C19H13ClN2O2 (space group P-1) by r²SCAN+rVV10 => energy above hull 276 meV/atom, cohesive energy 5.30 eV/atom, density 1.47 g/cm³
cubic calcium metatantalate by DFT (r2SCAN) => energy above hull 87 meV/atom, cohesive energy 7.10 eV/atom, density 7.02 g/cm³, formation energy with spin-orbit coupling -3.200 eV/atom
Sr2PrCu2GaO7 (space group Ima2) by DFT (r2SCAN) (remark: 4f levels left out) => energy above hull 0.0 meV/atom, density 5.96 g/cm³, net moment without 4f moments 0.00 μB per formula unit
BaPdF5 (space group C2/c) by DFT (r2SCAN) => energy above hull 15 meV/atom, cohesive energy 4.19 eV/atom, density 5.45 g/cm³
UTiF7 (space group P21) by r²SCAN+U => energy above hull 0.0 meV/atom, density 5.02 g/cm³
Sr2Pb2GdCu3O8 (space group P4/mmm) by DFT (r2SCAN) => energy above hull 11 meV/atom, cohesive energy 4.88 eV/atom, density 7.69 g/cm³, formation energy with spin-orbit coupling -1.863 eV/atom
TlInCl4 (space group I41/amd) by r²SCAN+rVV10 => energy above hull 88 meV/atom, cohesive energy 3.02 eV/atom, density 3.66 g/cm³, formation energy with spin-orbit coupling -1.283 eV/atom
Tl3Co(NO2)6 (thallous cobaltinitrite) (space group Fm-3) by r²SCAN+U => energy above hull 97 meV/atom, density 5.12 g/cm³, formation energy with spin-orbit coupling -0.520 eV/atom
Fr2TlTaO4 (space group Imm2) by r²SCAN+rVV10 => energy above hull 19 meV/atom, density 7.55 g/cm³, formation energy with spin-orbit coupling -2.202 eV/atom
SrCa2Si3O9 (space group P-1) by DFT (r2SCAN) => energy above hull 2 meV/atom, cohesive energy 6.31 eV/atom, density 3.43 g/cm³
Rb3TaPo3Se (space group R3m) by r²SCAN+rVV10 (remark: One compound that might be among its lowest competing phases, Ta21Po13 (structure by analogy, space group P6mm, with 136 atoms in its primitive cell), went uncalculated, so the energy above the hull may be too low) => energy above hull 25 meV/atom
Cs4GeCl6 (space group R-3c) by r²SCAN+rVV10 => energy above hull 25 meV/atom, cohesive energy 3.35 eV/atom, density 3.49 g/cm³
YCuSc4S8 (space group R3m) by DFT (r2SCAN) => energy above hull 65 meV/atom, cohesive energy 5.39 eV/atom, density 3.20 g/cm³
Na2AgCdCl5 (space group Cmc21) by r²SCAN+rVV10 => energy above hull 42 meV/atom, cohesive energy 3.02 eV/atom, density 3.46 g/cm³
CuCoF6 (space group P-1) by r²SCAN+U => energy above hull 1 meV/atom, density 4.27 g/cm³
Ag2IrF6 (space group P42/mnm) by DFT (r2SCAN) => energy above hull 0.0 meV/atom, cohesive energy 3.50 eV/atom, density 6.15 g/cm³, formation energy with spin-orbit coupling -1.513 eV/atom
SrV4O10 (space group P-1) by r²SCAN+U => energy above hull 0.0 meV/atom, density 3.89 g/cm³
Cs2LiLuBi2 (space group Ibam) by r²SCAN+rVV10 => energy above hull 0.0 meV/atom, cohesive energy 2.89 eV/atom, density 6.05 g/cm³, formation energy with spin-orbit coupling -0.735 eV/atom
Cs3K2TcO6 (space group C2/m) by DFT (r2SCAN) => energy above hull 26 meV/atom, cohesive energy 3.88 eV/atom, density 4.80 g/cm³
Rb2KTlBr6 (space group P21/c) by r²SCAN+rVV10 => energy above hull 14 meV/atom, cohesive energy 2.83 eV/atom, density 4.13 g/cm³, formation energy with spin-orbit coupling -1.439 eV/atom
Li4Br3F (space group Pmn21) by DFT (r2SCAN) => energy above hull 48 meV/atom, cohesive energy 3.45 eV/atom, density 2.93 g/cm³
RbCuCdO2 (space group P2/c) by DFT (r2SCAN) => energy above hull 48 meV/atom, cohesive energy 3.37 eV/atom, density 5.30 g/cm³
Rb2SiSe3 (space group C2/m) by r²SCAN+rVV10 => energy above hull 0.0 meV/atom, cohesive energy 3.58 eV/atom, density 3.69 g/cm³
Cu2Ge(PO4)2(OH)2·4H2O (space group P21/c) by DFT (r2SCAN) => energy above hull 0.0 meV/atom, cohesive energy 4.24 eV/atom, density 3.09 g/cm³
Ac2SF4 (space group R-3m) by DFT (r2SCAN) => energy above hull 0.0 meV/atom, cohesive energy 6.06 eV/atom, density 7.49 g/cm³, formation energy with spin-orbit coupling -4.125 eV/atom
SrHg2CdF8 (space group I-4m2) by DFT (r2SCAN) => energy above hull 11 meV/atom, cohesive energy 3.38 eV/atom, density 7.24 g/cm³, formation energy with spin-orbit coupling -2.467 eV/atom
AcAmZr2O7 (space group Imma) by DFT (r2SCAN) => energy above hull 4 meV/atom, cohesive energy 7.02 eV/atom, density 7.97 g/cm³, formation energy with spin-orbit coupling -3.662 eV/atom
Ba3Fe(BO3)3 (space group R-3) by r²SCAN+U => energy above hull 0.0 meV/atom, density 5.02 g/cm³
C6H4F8N2P4 (space group P-1) by r²SCAN+rVV10 => energy above hull 216 meV/atom, cohesive energy 4.71 eV/atom, density 2.01 g/cm³
TaAsO4 (space group C2/m) by r²SCAN+rVV10 => energy above hull 43 meV/atom, cohesive energy 6.13 eV/atom, density 6.38 g/cm³, formation energy with spin-orbit coupling -2.322 eV/atom
Cs2Ce2USe6 (space group C2/m) by r²SCAN+rVV10 => energy above hull 17 meV/atom, cohesive energy 4.83 eV/atom, density 5.13 g/cm³, formation energy with spin-orbit coupling -1.882 eV/atom
RbGd2CuSe4 (space group Cmcm) by r²SCAN+rVV10 => energy above hull 0.0 meV/atom, cohesive energy 4.78 eV/atom, density 6.12 g/cm³